Computed values

Crystal; Space group; Case; Method; Result
SnGe5P6; Cm; at 1.5 GPa; SCAN+rVV10; electronic DOS in a window of about ±0.4 eV centered on the Fermi energy 0.068 states/eV per atom
NiPd2Cu; P4/mmm; -; DFT (r2SCAN); "Pd quadrupolar coupling constant C_Q (absolute value) 33.9 MHz; highest nuclear quadrupole resonance frequency of palladium 10.0 MHz; zz component of the Cu electric-field-gradient tensor in its principal axis system -0.82 ×10²¹ V/m²; Cu-site field-gradient asymmetry parameter 0.00; Cu quadrupolar coupling constant C_Q (absolute value) 4.34 MHz; highest nuclear quadrupole resonance frequency of copper 2.17 MHz"